Computed values

Lu$_4$C$_3$ (space group I$\bar{4}$3d); WC; calculated E$_{gap}$: 0.49 eV
Cs$_3$TlCd$_2$Ti$_2$O$_8$ (space group P$\bar{4}$); hybrid DFT (HSE06); E$_{form}$: -2.02 eV atom⁻¹
Li2SnSe3 (space group Cc), electrons; HSE06+SOC; Seebeck coefficient at room temperature and a carrier concentration of 1e+18 cm⁻³: -362 μV/K; Seebeck coefficient at room temperature and a carrier concentration of 1e+19 cm⁻³: -178 μV/K; Seebeck coefficient at room temperature and a carrier concentration of 1e+20 cm⁻³: -62 μV/K; Seebeck coefficient at room temperature and a carrier concentration of 1e+21 cm⁻³: -43 μV/K
ordered Sr$_{0.25}$Ca$_{0.75}$Hg$_2$ (space group Cm); DFT (r2SCAN) (remark: doubtful); calculated E$_{gap}$: 0.00 eV
LaO6RuSr2 (space group R-3, no. 148); PBEsol+SOC (remark: not the ground state); net magnetization: 0.30 μB per atom
sodium vanadyl phosphate (NaVO(PO$_4$)) (space group P2$_1$/c); r2SCAN+U and HSE06; static ε$_r$: 11.1
Sc2ZrZnC (space group P4/mmm); DFT (r2SCAN); C 2p orbital occupancy per atom: 3.5; band center ε_2p − E$_F$ of occupied C states: -2.63 eV
BeCd4Se4S (space group I-4); DFT (r2SCAN); atomic volume: 25.4 Å3/atom